Computed values

orthorhombic potassium oxopentachloromolybdate(V) (Pnma) by r2SCAN+U+rVV10 => effective mass of electrons along the crystallographic b axis 7.1 m0, me* along c 13 m0
triclinic Mn3Li2F8 (P-1) by r2SCAN+U => electron mass 12° off the [111] direction 0.57 m0, electron effective mass in a direction tilted 16 degrees from the perpendicular to the ab plane 0.58 m0, electron mass 15° off the [1−10] direction 0.60 m0